DFT results

Q: What does PET-OMAD-S (machine-learned potential) give for ReSeO6 (P6/mmm)?
A: The volume of the unit cell is 340.0 Å³, the number of formula units Z is 3 and the volume per atom is 14.17 Å³.

Task: estimate the PET-OMat-S (machine-learned potential) result for TaTi3C2V2 (Pmm2).
Answer: volume of the unit cell 113.8 Å³ and number of formula units Z 1

Q: What does r2SCAN meta-GGA give for LaCsAs (No. 44)?
A: The volume of the unit cell is 438.5 Å³, the number of formula units Z is 4 and the volume per atom is 36.55 Å³.

Task: estimate the r2SCANh result for SrZn2O3 (Cmc21).
Answer: volume of the unit cell 338.2 Å³, number of atoms in the cell 24 and volume per atom 14.09 Å³

Q: What does PET-OMat-S+D3(BJ) (machine-learned potential) give for LaNbO4 (P-4m2)?
A: The volume of the unit cell is 75.81 Å³, the number of formula units Z is 1 and the volume per atom is 12.63 Å³.

Q: What does SevenNet-l3i5 (machine-learned potential) give for titanium orthosilicate (TiSiO₄) (No. 65)?
A: The volume of the unit cell is 112.0 Å³ and the number of atoms in the cell is 12.

Task: estimate the r2SCAN meta-GGA result for samaria (Sm₂O₃) (No. 173).
Answer: volume of the unit cell (10 atoms) 169.3 Å³ and volume per atom 16.93 Å³

Q: What does r2SCAN meta-GGA give for In₅Pt₂Ca₄ (No. 10)?
A: The volume of the unit cell is 280.6 Å³ and the number of atoms in the cell is 11.

Task: estimate the DFT (PBEsol) result for magnesium telluride (MgTe) (No. 216).
Answer: volume of the unit cell 266.5 Å³, number of formula units Z 4 and volume per atom 33.31 Å³

Q: What does r2SCAN meta-GGA give for GaInZn₂O₅ (No. 194)?
A: The volume of the unit cell is 211.7 Å³ and the number of atoms in the cell is 18.

Task: estimate the r2SCAN meta-GGA result for Al2CO (Pmc21).
Answer: volume of the unit cell 88.64 Å³, number of formula units Z 2 and volume per atom 11.08 Å³

Task: estimate the r2SCAN meta-GGA result for Mn₃Cs₂Se₄ (No. 72).
Answer: volume of the unit cell 1074 Å³ and number of formula units Z 4

Q: What does r2SCAN meta-GGA give for Mg2SiO4 (Fd-3m)?
A: The volume of the unit cell (56 atoms) is 524.2 Å³ and the volume per atom is 9.360 Å³.

Q: What does DFT (PBEsol) give for mercuric telluride (HgTe) (No. 136)?
A: The volume of the unit cell is 293.0 Å³ and the number of atoms in the cell is 8.

Task: estimate the r2SCAN meta-GGA result for L12 SnNi₃.
Answer: volume of the unit cell 50.31 Å³ and number of atoms in the cell 4

Task: estimate the DFT (PBEsol) result for Al₅Ga₃P₇As (No. 160).
Answer: volume of the unit cell (hexagonal axes, 48 atoms) 990.1 Å³

Task: estimate the r2SCAN meta-GGA result for TaRbTeO₆ (No. 13).
Answer: volume of the unit cell (36 atoms) 544.3 Å³

Q: What does DFT (PBEsol) give for CsCl-type FeV?
A: The volume of the unit cell (Z = 1) is 22.89 Å³.

Task: estimate the HSEsol result for CuTiBa₂N (No. 123).
Answer: volume of the unit cell 128.2 Å³, number of formula units Z 1 and volume per atom 25.64 Å³

Task: estimate the r2SCAN+rVV10 result for RuSi₈As₈S₇ (No. 1).
Answer: volume of the unit cell 520.1 Å³ and number of atoms in the cell 24

Q: What does MACE-MPA-0+D3(BJ) (machine-learned potential) give for Ga₃SbSe₂Te₄ (No. 6) (remark: doubtful: it relaxed to a cell whose proportions differ from the given one's by over 8%)?
A: The volume of the unit cell (10 atoms) is 261.9 Å³.

Q: What does r2SCAN+rVV10 give for Ca8Bi4H2O (I4/mmm)?
A: The volume of the unit cell (30 atoms) is 742.2 Å³.

Q: What does r2SCAN+rVV10 give for Ga₂CuAgTe₂Se₂ (No. 5)?
A: The volume of the unit cell (Z = 2) is 410.4 Å³.

Q: What does r2SCAN meta-GGA give for Ga₃Re₂WSi₃ (No. 59)?
A: The volume of the unit cell (18 atoms) is 249.1 Å³ and the volume per atom is 13.84 Å³.